At the r²SCAN with spin–orbit coupling level, Li2Ba3Si2 [Pbcm, no. 57] shows a r²SCAN bandgap including SOC of 0.37 eV. According to r²SCAN with spin–orbit coupling, C4H4CdN6S4 [C2/c, no. 15] has a r²SCAN bandgap including SOC of 2.87 eV.